{"compound": "BaCu2O2", "space_group": "I41/amd", "method": "HSE", "unit cell volume (Z = 4) [Å³]": 332.6, "volume per atom [Å³]": 16.63}
{"compound": "VSn", "space_group": "P213", "method": "DFT-LDA", "unit cell volume [Å³]": 135.1, "number of formula units Z": 4, "volume per atom [Å³]": 16.89}
{"compound": "ZrTi2O", "space_group": "Cmmm", "method": "vdW-DF2", "unit cell volume [Å³]": 125.4, "number of atoms in the cell": 8, "volume per atom [Å³]": 15.67}
{"compound": "Ba10N5ClBr4", "space_group": "R-3m", "method": "GGA-PBEsol", "unit cell volume (hexagonal axes) [Å³]": 1687, "number of formula units Z": 3}
{"compound": "δ-Al3Pd2", "method": "PET-OMat-S (machine-learned potential)", "unit cell volume (Z = 1) [Å³]": 81.33}
{"compound": "AlGaP2", "space_group": "P-4m2", "method": "PW91", "unit cell volume [Å³]": 168.4, "number of formula units Z": 2}
{"compound": "YCo2Ni2Sn", "space_group": "Cmmm", "method": "HSEsol", "unit cell volume [Å³]": 185.6, "number of atoms in the cell": 12}
{"compound": "thallium antimony sulfide", "space_group": "R-3m", "method": "GGA-PBEsol", "unit cell volume (hexagonal axes) [Å³]": 296.4, "number of atoms in the cell": 12}
{"compound": "Pd7Ir", "space_group": "Fm-3m", "method": "GGA-PBEsol", "unit cell volume (Z = 4) [Å³]": 461.9}
{"compound": "rock-salt titanium monocarbide", "space_group": "Fm-3m", "method": "GGA-PBEsol", "unit cell volume (8 atoms) [Å³]": 79.21}
{"compound": "PbTiS2Se2", "space_group": "P3m1", "method": "rVV10", "unit cell volume (12 atoms) [Å³]": 287.4, "volume per atom [Å³]": 23.95}
{"compound": "Co4Zn3Ge3", "space_group": "C222", "method": "r²SCAN", "unit cell volume (Z = 4) [Å³]": 539.2}